Nb₂Ni₃Co (space group R3̄m); PBEsol; lowest optical phonon at the zone centre (negative if imaginary): -38.76 cm⁻¹
Fe₅Ir (space group Cmmm); SevenNet-l3i5 (machine-learned potential); lowest optical phonon at the zone centre (negative if imaginary): 82.24 cm⁻¹
CrNi₃S₄ (space group P4̄3m); MACE-MPA-0 (machine-learned potential); lowest optical phonon at the zone centre (negative if imaginary): 73.79 cm⁻¹
Pb₂Cd₂SeSTe₂ (space group Pm); HSE06; lowest optical phonon at the zone centre (negative if imaginary): 32.44 cm⁻¹
lithium azide (space group R3̄m); BLYP+D3(BJ); lowest optical phonon at the zone centre (negative if imaginary): 128.4 cm⁻¹
CdBi₂Te₂Se₂ (space group C2); PET-OMat-S (machine-learned potential); lowest optical phonon at the zone centre (negative if imaginary): 36.55 cm⁻¹
Hf₂PtSe₆ (space group R3̄); rVV10; lowest optical phonon at the zone centre (negative if imaginary): 20.03 cm⁻¹
Nb₆WZn (space group I4/mmm); HSE06; lowest optical phonon at the zone centre (negative if imaginary): 90.75 cm⁻¹